Simulation summary

Q: What does DFT (r2SCAN) give for WFeAl (I4mm, no. 107)?
A: The energy above hull is 117 meV/atom, the cohesive energy is 5.46 eV/atom, the states at Fermi level is 0.43 per eV per atom, the unenhanced Sommerfeld coefficient is 3.06 mJ/(mol K²), the density is 10.97 g/cm³ and the formation energy with spin-orbit coupling is -0.039 eV/atom.

Q: What does DFT (r2SCAN) give for LaY2S4 (Cmcm, no. 63)?
A: The energy above hull is 9 meV/atom, the cohesive energy is 5.87 eV/atom, the states at Fermi level is 0.24 per eV per atom, the unenhanced Sommerfeld coefficient is 3.92 mJ/(mol K²) and the density is 4.39 g/cm³.

Q: What does DFT (r2SCAN) give for AgAu2Sn2 (Immm, no. 71)?
A: The energy above hull is 78 meV/atom, the cohesive energy is 3.28 eV/atom, the states at Fermi level is 0.38 per eV per atom, the unenhanced Sommerfeld coefficient is 4.40 mJ/(mol K²), the density is 10.88 g/cm³ and the formation energy with spin-orbit coupling is -0.029 eV/atom.

Q: What does DFT (r2SCAN) give for ZrCo6Ga6 (Immm, no. 71)?
A: The energy above hull is 0.0 meV/atom, the cohesive energy is 4.22 eV/atom, the states at Fermi level is 0.25 per eV per atom, the unenhanced Sommerfeld coefficient is 7.7 mJ/(mol K²) and the density is 8.26 g/cm³.

Q: What does DFT (r2SCAN) give for La2RhGe2 (C2/m, no. 12)?
A: The energy above hull is 16 meV/atom, the cohesive energy is 5.18 eV/atom, the states at Fermi level is 0.65 per eV per atom, the unenhanced Sommerfeld coefficient is 7.70 mJ/(mol K²) and the density is 7.19 g/cm³.

Q: What does DFT (r2SCAN) give for CuZnSb2 (Amm2)?
A: The energy above hull is 129 meV/atom, the cohesive energy is 2.56 eV/atom, the states at Fermi level is 0.29 per eV per atom, the unenhanced Sommerfeld coefficient is 2.76 mJ/(mol K²), the density is 6.95 g/cm³ and the formation energy with spin-orbit coupling is 0.058 eV/atom.

Q: What does r2SCAN+rVV10 give for Ag2SbTe3 (Immm, no. 71)?
A: The energy above hull is 22 meV/atom, the cohesive energy is 2.85 eV/atom, the states at Fermi level is 0.51 per eV per atom, the unenhanced Sommerfeld coefficient is 7.14 mJ/(mol K²), the density is 7.55 g/cm³ and the formation energy with spin-orbit coupling is -0.069 eV/atom.

Task: estimate the r2SCAN+rVV10 result for SrYSe2 (R-3m, no. 166).
Answer: energy above hull 24 meV/atom, cohesive energy 5.11 eV/atom, states at Fermi level 0.38 per eV per atom, unenhanced Sommerfeld coefficient 3.56 mJ/(mol K²) and density 5.26 g/cm³

Q: What does r2SCAN+U give for AgCuPd2F8 (C2/m, no. 12)?
A: The energy above hull is 72 meV/atom, the states at Fermi level is 0.48 per eV per atom, the unenhanced Sommerfeld coefficient is 13.6 mJ/(mol K²) and the density is 5.47 g/cm³.

Task: estimate the DFT (r2SCAN) result for VZn8 (I4/mmm, no. 139).
Answer: energy above hull 52 meV/atom, cohesive energy 1.82 eV/atom, states at Fermi level 0.34 per eV per atom, unenhanced Sommerfeld coefficient 7.20 mJ/(mol K²) and density 7.49 g/cm³

Q: What does DFT (r2SCAN) give for Y2Sc2Sn2N (I4/mmm, no. 139)?
A: The energy above hull is 0.0 meV/atom, the cohesive energy is 5.20 eV/atom, the states at Fermi level is 0.55 per eV per atom, the unenhanced Sommerfeld coefficient is 9.03 mJ/(mol K²), the density is 5.53 g/cm³ and the formation energy with spin-orbit coupling is -1.258 eV/atom.

Q: What does DFT (r2SCAN) give for PuAsN (Cmcm, no. 63)?
A: The energy above hull is 70 meV/atom, the cohesive energy is 4.75 eV/atom, the states at Fermi level is 0.44 per eV per atom, the unenhanced Sommerfeld coefficient is 3.12 mJ/(mol K²), the density is 10.25 g/cm³ and the formation energy with spin-orbit coupling is -1.157 eV/atom.

Task: estimate the r2SCAN+rVV10 result for Au3Sn2Bi2 (C2/m, no. 12).
Answer: energy above hull 24 meV/atom, cohesive energy 3.41 eV/atom, states at Fermi level 0.35 per eV per atom, unenhanced Sommerfeld coefficient 5.74 mJ/(mol K²), density 11.6 g/cm³ and formation energy with spin-orbit coupling -0.053 eV/atom

Task: estimate the DFT (r2SCAN) result for V2Co9Ni (P4/mmm, no. 123).
Answer: energy above hull 64 meV/atom, cohesive energy 4.71 eV/atom, states at Fermi level 0.92 per eV per atom, unenhanced Sommerfeld coefficient 25.9 mJ/(mol K²) and density 8.81 g/cm³

Task: estimate the DFT (r2SCAN) result for YCo3Ga2 (P-62m, no. 189).
Answer: energy above hull 55 meV/atom, cohesive energy 4.33 eV/atom, states at Fermi level 0.57 per eV per atom, unenhanced Sommerfeld coefficient 7.98 mJ/(mol K²) and density 7.46 g/cm³

Task: estimate the DFT (r2SCAN) result for Pd4Pt4Zn (I4/mmm, no. 139).
Answer: energy above hull 23 meV/atom, cohesive energy 4.68 eV/atom, states at Fermi level 1.12 per eV per atom, unenhanced Sommerfeld coefficient 23.85 mJ/(mol K²), density 15.74 g/cm³ and formation energy with spin-orbit coupling -0.167 eV/atom